Cl6MgRa2 (P21/c) by r²SCAN+rVV10 -> S_vib(50 K) 60.3 J/(mol K), S_vib(100 K) 144.0 J/(mol K), S_vib(200 K) 269.1 J/(mol K), S_vib(298 K) 351.9 J/(mol K), S_vib(600 K) 504.0 J/(mol K), S_vib(1000 K) 618.3 J/(mol K)
Co16VY2 (R3m) by r2SCAN meta-GGA -> E_hull 10 meV per atom, cohesive energy Ec 4.73 eV per atom, DOS at EF 0.91 per eV per atom, bare linear specific-heat coefficient γb 40.9 mJ/(mol K²), ρ 8.06 g/cm3
Sc2HgN (Cmcm) by r²SCAN, quasi-harmonic to first order, at constant pressure, with the electrons' part, if any -> heat capacity at constant pressure at 300 K (r2SCAN) 89.6 J/(mol K)
AuNi4Sn3 (P4/mmm), on the lattice of Ni4AuGa3 by PBEsol+DMFT -> Sommerfeld coefficient γ 7.168 mJ/(mol K²)